First-principles data

Formula	Symmetry	Method	Long-wavelength limit of the optical refractive index n∞	High-frequency dielectric constant ε∞	Index of refraction at 589 nm	Birefringence in the long-wavelength limit	Optical anisotropy Δn (589 nm)	Energy at which direct absorption first reaches 1 per micrometre [eV]
Cd₃In₂F₈	C2/m	r2SCAN+rVV10 shifted to the HSE06 gap	1.78	3.16	1.88	0.032	0.037	2.76